Computed values

AgAu8Zn2 (space group C2/m)
functional: DFT-r2SCAN
calculated fundamental gap including spin–orbit effects: 0.00 eV

CaLaAgTe3 (space group P21/m, No. 11), Y-for-Ca substitution (YCa)
functional: DFT-HSE06
(0/+1) charge transition level above the VBM: 1.23 eV
(0/+1) charge transition level below the CBM: 0.03 eV